BaZnAuGa2 (Imm2) by PET-OMat-S (machine-learned potential) → volume of the unit cell (Z = 2) 232.9 Å³
Sn2HfGeSi2N8 (Cm) by MACE-MPA-0 (machine-learned potential) → unit cell volume 313.7 Å³, number of formula units Z 2, volume per atom 11.20 Å³
Li2MgPbSe4 (I-4) by r2SCAN+rVV10 → unit-cell volume (Z = 2) 417.3 Å³
Cu3Ag3Al2 (Pmm2) by r²SCAN → unit cell volume (Z = 1) 115.6 Å³, volume per atom 14.44 Å³
MgRh2Al (Fm-3m) by r²SCAN → unit cell volume (Z = 4) 221.4 Å³
TiMnSb (P4/nmm) by r²SCAN → unit-cell volume 102.9 Å³, number of atoms in the cell 6, volume per atom 17.16 Å³
TaNi3 (Pmmn) by r²SCAN → cell volume V (8 atoms) 95.92 Å³, volume per atom 11.99 Å³
RbCeCu2P2 (P-3m1) by r²SCAN → unit cell volume 131.5 Å³, number of formula units Z 1
perovskite Ti3AlC by LDA → unit cell volume (5 atoms) 69.29 Å³
ordered AsSbSe1.5Te1.5 (Cm) by SevenNet-0+D3(BJ) (machine-learned potential) → cell volume 534.2 Å³, number of atoms in the cell 20
gamma-Si3N4 (Fd-3m) by LDA → cell volume 457.0 Å³, number of atoms in the cell 56, volume per atom 8.161 Å³
Nb3Ru6Ti2Al (Immm) by HSE03 → cell volume V (24 atoms) 353.6 Å³
Cu3GeO4 (C2/m) by rev-vdW-DF2 → unit cell volume 395.8 Å³, number of atoms in the cell 32, volume per atom 12.37 Å³
ordered BCl0.5Br2.5 (Pm) by PET-MAD-S 1.6+D3(BJ) (machine-learned potential) → unit cell volume (8 atoms) 234.4 Å³, volume per atom 29.29 Å³
ScCu3Ga2 (P63/mmc) by r²SCAN → unit cell volume 173.0 Å³, number of atoms in the cell 12, volume per atom 14.42 Å³
zirconium monosilicide (P63/mmc) by LDA → unit-cell volume (4 atoms) 78.59 Å³